First-principles data

| formula | symmetry | case | functional | remark | result |
|---|---|---|---|---|---|
| orthorhombic BaAu₂InSe₄ | I222, No. 23 | - | r2SCAN+rVV10 | - | interband ε2 at 0.5 eV 6.2; interband ε2 at 0.75 eV 8.2; interband ε2 at 1 eV 7.3; interband ε2 at 1.25 eV 3.8; interband ε2 at 1.5 eV 3.1; interband ε2 at 2 eV 1.9 |
| monoclinic C₁₃H₈ClCuN₅O | P2₁/m, No. 11 | - | r2SCAN+rVV10 shifted to the HSE06 gap | - | direct optical absorption onset E_onset at 1 μm⁻¹ 3.61 eV; calculated absorption edge offset above Eg 0.18 eV; direct optical absorption onset E_onset at 10 μm⁻¹ 4.93 eV; direct optical absorption coefficient α at λ = 589 nm 0.00 per μm; ideal PCE at 0.5 μm absorber thickness (direct transitions only) 0.3 % |
| tetragonal MgAgSn | I4/mmm, No. 139 | - | DFT (r2SCAN) | - | spectral width of the hyperbolic regime 0.00 eV; mean ε2 over 800–2500 nm (interband only, no Drude term) 50 |
| orthorhombic Rb₂LiVO₄ | Cmc2₁, No. 36 | - | DFT (r2SCAN) | - | hole effective mass along the a axis 2.4 m_e; c-axis hole effective mass 8.7 m_e; hole effective mass along b 40 m_e |
| monoclinic CoVBr₆ | C2/m, No. 12 | - | hybrid DFT (HSE06) | - | highest Co on-site moment magnitude within atom-centered spheres 2.65 Bohr magnetons; highest V on-site moment magnitude within atom-centered spheres 1.08 Bohr magnetons |
| orthorhombic Sr₂Au₂Bi(110) surface | Cmmm, No. 65 | Sr-terminated, with Au beneath | r2SCAN+rVV10 | - | E_vac − EF 2.57 eV |
| cubic MgZn₇Se₈ | F4̄3m, No. 216 | Zr_Mg, under the most favorable growth conditions for the defect | r2SCAN with HSE06 band edges | further charges may be stable | midgap formation energy 1.16 eV |
| cubic MnPd₆Cu | Fm3̄m, No. 225 | - | r2SCAN with spin–orbit coupling | - | Pd orbital magnetic moment (spin quantization axis along [1 1̄ 0]) 0.003 Bohr magnetons |